First-principles data

[r²SCAN] tetragonal Mo₅B₄C (P-4m2): volume of the unit cell (10 atoms) = 103.8 Å³, volume per atom = 10.38 Å³
[HSE06+D3(BJ)] InAl2S3 (C2/m): volume of the unit cell (24 atoms) = 539.0 Å³
[r²SCAN] cubic RbInGeCl₆ (F-43m): volume of the unit cell (Z = 4) = 966.6 Å³
[r²SCAN] tetragonal MnPt₆Zn (P4/mmm): volume of the unit cell = 118.7 Å³, number of atoms in the cell = 8
[GGA-PBE] rock-salt NbC (Fm-3m): volume of the unit cell (Z = 4) = 90.09 Å³
[DFT-LDA] monoclinic ordered Ge₀.₇₅Si₀.₂₅O₂ (C2/m): volume of the unit cell (48 atoms) = 418.1 Å³, volume per atom = 8.711 Å³
[r²SCAN] Be2Zn3S4Te (R3m): volume of the unit cell (hexagonal axes, 30 atoms) = 574.2 Å³
[vdW-DF] NiSe6IBr (P1): volume of the unit cell = 269.0 Å³, number of atoms in the cell = 9
[HSE] CsKHg2Cd4Te7 (Cmm2): volume of the unit cell (Z = 4) = 2244 Å³
[r²SCAN] Sc2Zr3Ge5 (Cmcm): volume of the unit cell (40 atoms) = 756.4 Å³
[r2SCAN+U] NaCaFeF6 (P312): volume of the unit cell = 118.0 Å³, number of atoms in the cell = 9, volume per atom = 13.11 Å³
[r²SCAN] monoclinic NiPdB (P2₁/m): volume of the unit cell (6 atoms) = 63.00 Å³
[GGA-PBEsol] monoclinic YIrIn (C2/m): volume of the unit cell (12 atoms) = 258.7 Å³
[GGA-PBEsol] orthorhombic AgNbO₃ (Cmcm): volume of the unit cell (Z = 8) = 474.3 Å³
[r2SCAN+U] trirutile-type Li₂MoF₆: volume of the unit cell (18 atoms) = 198.9 Å³
[PET-OMat-S (machine-learned potential)] VPdNi (P-6m2): volume of the unit cell (Z = 1) = 39.20 Å³